{"compound": "LiDyW2O8 (lithium dysprosium double tungstate)", "space_group": "P2/c, #13", "system": "neutral O vacancy (V_O), O-rich regime", "method": "DFT (r2SCAN)", "E_f [eV]": 5.26}
{"compound": "Pb3Cd3S5Se", "space_group": "P1, #1", "system": "neutral S-on-Pb antisite (S_Pb) (site 2 of 3), 24-atom supercell, referenced to the pure elements", "method": "DFT (LDA)", "remark": "doubtful: it includes the strain energy of another functional's geometry", "E_f [eV]": 1.69}
{"compound": "HfPdSi", "space_group": "Pnma, #62", "system": "neutral Si-on-Pd antisite (Si_Pd), 24-atom supercell, referenced to the pure elements", "method": "SCAN+rVV10", "remark": "doubtful: it includes the strain energy of another functional's geometry", "E_f [eV]": 2.21}
{"compound": "chalcopyrite magnesium silicon arsenide", "space_group": "I-42d, #122", "system": "neutral As vacancy (V_As), As-rich regime", "method": "DFT (r2SCAN)", "E_f [eV]": 3.12}
{"compound": "Pt2Pd5Al", "space_group": "Pbam, #55", "system": "neutral Pt vacancy (V_Pt), 32-atom supercell, referenced to the pure elements", "method": "DFT-PBEsol", "E_f [eV]": 1.55}
{"compound": "TaNb2MoS8", "space_group": "Pmm2, #25", "system": "neutral Nb vacancy (V_Nb) (site 1 of 2), 24-atom supercell, referenced to the pure elements", "method": "DFT (LDA)", "remark": "doubtful: it includes the strain energy of another functional's geometry", "E_f [eV]": 6.03}
{"compound": "ZnNiCr4S8", "space_group": "F-43m, #216", "system": "neutral Ni vacancy (V_Ni), Ni-rich regime", "method": "DFT (r2SCAN)", "E_f [eV]": 1.74}
{"compound": "CuZrF6·4H2O", "space_group": "P2_1/c, #14", "system": "neutral Cu vacancy (V_Cu), Cu-rich regime", "method": "r2SCAN+rVV10", "E_f [eV]": 3.02}